SnSi6C (space group Pm), biaxial ε∥ = -0.75%, (100) plane / GGA-PBEsol / strain energy Es 1.476 meV per atom / mean in-plane stress σ∥ (positive = tensile) -1.742 GPa
CdIn4P4Se (space group R3m), +1.2% shear strain between [1-100] and [11-20] / GGA-PBEsol / strain energy Es 0.371 meV per atom / shear stress 0.383 GPa
MgZnO2 (space group C2/m), -3% biaxial strain in the (001) plane / r²SCAN / strain energy Es 21.54 meV per atom / mean in-plane stress σ∥ (positive = tensile) -12.50 GPa
3R-tungsten disulfide (space group R3m), [1-100] axis strained uniaxially by +1.2% / r2SCAN+rVV10 / strain energy Es 1.859 meV per atom / axial stress under uniaxial loading (tensile positive) 2.796 GPa
Y6WO12 (space group R-3), [0001] axis strained uniaxially by +1.2% / r²SCAN / strain energy Es 1.300 meV per atom / axial stress under uniaxial loading (tensile positive) 2.537 GPa
Sn2As2Se5 (space group P-3m1), +3% shear strain between [1-100] and [0001] / rev-vdW-DF2 / strain energy Es 2.296 meV per atom / shear stress 0.888 GPa
MnFe4Al3 (space group P4/mmm), [001] axis strained uniaxially by +2% / DFT-LDA (remark: doubtful) / strain energy Es 3.149 meV per atom / axial stress under uniaxial loading (tensile positive) 4.320 GPa
KTlTeSe4 (space group Cm), biaxial ε∥ = +1.6%, (001) plane / GGA-PBEsol / strain energy Es 1.714 meV per atom / mean in-plane stress σ∥ (positive = tensile) 0.576 GPa
W2OF8 (space group C2/m), biaxial ε∥ = +2.4%, (001) plane / r2SCAN+rVV10 / strain energy Es 1.084 meV per atom / mean in-plane stress σ∥ (positive = tensile) 0.460 GPa
perovskite bismuth indate (space group Pna21), [010] axis strained uniaxially by +0.8% / r²SCAN / strain energy Es 0.301 meV per atom / axial stress under uniaxial loading (tensile positive) 1.049 GPa
ordered Mg0.75Zn0.25O (space group Pmmm), biaxial ε∥ = -1%, (100) plane / rSCAN / strain energy Es 2.502 meV per atom / mean in-plane stress σ∥ (positive = tensile) -4.084 GPa
C6H6N4O2 (space group P-1), biaxial ε∥ = +3%, (001) plane / rVV10 / strain energy Es 1.539 meV per atom / mean in-plane stress σ∥ (positive = tensile) 0.870 GPa
hexagonal beta-CuCNS, biaxial ε∥ = -0.5%, (10-10) plane / r²SCAN / strain energy Es 0.355 meV per atom / mean in-plane stress σ∥ (positive = tensile) -0.673 GPa
MgPb3Sn2S6 (space group P3m1), -1.5% biaxial strain in (0001), no Poisson relaxation / r²SCAN / strain energy Es 4.943 meV per atom / mean in-plane stress σ∥ (positive = tensile) -2.152 GPa
MgTi2TaO6 (space group R3), biaxial ε∥ = -1.6%, (0001) plane / r²SCAN / strain energy Es 5.244 meV per atom / mean in-plane stress σ∥ (positive = tensile) -4.852 GPa
ordered Cd0.25Zn0.5Hg0.25Se0.25Te0.75 (space group Cm), +2% biaxial strain in (001), no Poisson relaxation / r²SCAN / strain energy Es 7.226 meV per atom / mean in-plane stress σ∥ (positive = tensile) 1.832 GPa
Sn2PtS3Se3 (space group P3m1), +0.5% uniaxial strain along [1-100] / r2SCAN+D3(BJ) / strain energy Es 0.225 meV per atom / axial stress under uniaxial loading (tensile positive) 0.629 GPa
KZn2BO3Cl2 (space group R32), biaxial ε∥ = -0.75%, (0001) plane / SevenNet-l3i5 (machine-learned potential) / strain energy Es 0.724 meV per atom / mean in-plane stress σ∥ (positive = tensile) -0.713 GPa
GeCu2O4 (space group C2/c), -1.5% biaxial strain in (110), no Poisson relaxation / MACE-MPA-0 (machine-learned potential) (remark: doubtful: it relaxed to a cell whose proportions differ from the given one's by over 8%) / strain energy Es 3.272 meV per atom / mean in-plane stress σ∥ (positive = tensile) -2.878 GPa
TiW2CrN4 (space group P3m1), -3.6% biaxial strain in the (0001) plane / CHGNet 0.3.0 (machine-learned potential) / strain energy Es 32.86 meV per atom / mean in-plane stress σ∥ (positive = tensile) -17.21 GPa
HfRhNiCu (space group Pmmm), +1.6% biaxial strain in the (001) plane / PET-OMat-S (machine-learned potential) / strain energy Es 6.367 meV per atom / mean in-plane stress σ∥ (positive = tensile) 4.296 GPa
CrRuP (space group Pnma), +2.4% biaxial strain in the (001) plane, other dimensions held / r²SCAN (remark: doubtful) / strain energy Es 18.07 meV per atom
TiPtS2Se2 (space group P-3m1), biaxial ε∥ = -2.25%, (11-20) plane / rVV10 / strain energy Es 6.364 meV per atom / mean in-plane stress σ∥ (positive = tensile) -2.237 GPa
W2VSnS8 (space group Imm2), biaxial ε∥ = -2.25%, (010) plane / HSE06+D3(BJ) / strain energy Es 13.46 meV per atom / mean in-plane stress σ∥ (positive = tensile) -5.451 GPa
ordered In0.2Ga0.2Al0.6N (space group R3m), biaxial ε∥ = +3%, (0001) plane / r²SCAN / strain energy Es 25.89 meV per atom / mean in-plane stress σ∥ (positive = tensile) 11.54 GPa
CaSnS2 (space group P4/mmm), +3% biaxial strain in the (001) plane / r²SCAN / strain energy Es 18.24 meV per atom / mean in-plane stress σ∥ (positive = tensile) 3.764 GPa
Pd5ZnBi (space group P4/mmm), +3% biaxial strain in the (001) plane, other dimensions held / PET-MAD-S 1.6 (machine-learned potential) / strain energy Es 22.06 meV per atom / mean in-plane stress σ∥ (positive = tensile) 6.353 GPa
tungsten dinitride (space group Fd-3m), biaxial ε∥ = +1.2%, (001) plane / MS1 / strain energy Es 2.269 meV per atom / mean in-plane stress σ∥ (positive = tensile) 1.252 GPa
rhombohedral LaAlO3 (space group R-3c), +2% biaxial strain in the (10-10) plane / PET-OMat-S (machine-learned potential) / strain energy Es 7.848 meV per atom / mean in-plane stress σ∥ (positive = tensile) 6.364 GPa
NiAs-type aluminum arsenide, +2% [0001] uniaxial strain, lateral dimensions fixed / GFN1-xTB (tight binding) (remark: doubtful: it relaxed to a cell whose proportions differ from the given one's by over 8%) / strain energy Es 3.883 meV per atom / axial stress under uniaxial loading (tensile positive) 3.145 GPa
L12 NbRu3, biaxial ε∥ = -1.6%, (111) plane / PET-OMat-S (machine-learned potential) / strain energy Es 12.81 meV per atom / mean in-plane stress σ∥ (positive = tensile) -9.124 GPa
ordered Ni3Si0.5Ge0.5 (space group P4/mmm), +2% [100] uniaxial strain, lateral dimensions fixed / OFR2 / strain energy Es 3.918 meV per atom / axial stress under uniaxial loading (tensile positive) 6.449 GPa